Computed values

HSE06 gives Li5MnI8 (Cmmm) a maximum magnitude of the atomic-sphere moment μ(Mn) of 4.33 Bohr magnetons.
HSE06 gives YMgSe2 (R3m) a maximum magnitude of the atomic-sphere moment μ(Y) of 0.33 Bohr magnetons.
HSE06 gives MgMn6O12 (Cc) a maximum magnitude of the atomic-sphere moment μ(Mn) of 3.25 Bohr magnetons.
HSE06 predicts that CsHgGa2Br8 (R-3) has a maximum magnitude of the atomic-sphere moment μ(Hg) of 0.41 Bohr magnetons.
HSE06 gives HgMnBr4 (R-3m) a maximum magnitude of the atomic-sphere moment μ(Mn) of 4.59 Bohr magnetons.
HSE06 gives KAg2MoCl8 (P-1) a maximum magnitude of the atomic-sphere moment μ(Mo) of 1.35 Bohr magnetons, a maximum magnitude of the atomic-sphere moment μ(Cl) of 0.25 Bohr magnetons and a maximum magnitude of the atomic-sphere moment μ(Ag) of 0.15 Bohr magnetons.
HSE06 gives Rb3NiNp2O9 (P-3m1) a maximum magnitude of the atomic-sphere moment μ(Ni) of 1.74 Bohr magnetons and a maximum magnitude of the atomic-sphere moment μ(Np) of 1.07 Bohr magnetons.
HSE06 predicts that CrGe2Br6 (C2/m) has a maximum magnitude of the atomic-sphere moment μ(Cr) of 3.54 Bohr magnetons.
HSE06 predicts that TaVI6 (P-31m) has a maximum magnitude of the atomic-sphere moment μ(V) of 2.56 Bohr magnetons and a maximum magnitude of the atomic-sphere moment μ(Ta) of 0.56 Bohr magnetons.
HSE06 predicts that BiCrOsO6 (P-31c) has a maximum magnitude of the atomic-sphere moment μ(Cr) of 2.38 Bohr magnetons, a maximum magnitude of the atomic-sphere moment μ(Os) of 0.94 Bohr magnetons and a maximum magnitude of the atomic-sphere moment μ(O) of 0.11 Bohr magnetons.
HSE06 gives CuC10N2H8Br4 (P-1) a maximum magnitude of the atomic-sphere moment μ(Cu) of 0.61 Bohr magnetons.
HSE06 predicts that Na4MnTeO6 (C2) has a maximum magnitude of the atomic-sphere moment μ(Mn) of 4.27 Bohr magnetons.